Task: estimate the DFT (r2SCAN) result for SrCuZnGa [R3m].
Answer: resistivity times mean free path along worst axis 26.9 ×10⁻¹⁶ Ω m²

Q: What does DFT (r2SCAN) give for La4Si7 [C2221]?
A: The resistivity times mean free path along worst axis is 38.8 ×10⁻¹⁶ Ω m².